DFT results

At the PBEsol level, CuLiO [I4/mmm] shows a volume of the unit cell of 267.6 Å³ and a number of formula units Z of 8. According to r²SCAN+SOC, GaCu2Ba [C2/m] has a cell volume of 179.5 Å³ and a number of atoms in the cell of 8.